Simulation summary

Task: estimate the HSE06 result for PtRh in R-3m.
Answer: unit-cell volume (hexagonal axes) 85.88 Å³ and number of atoms in the cell 6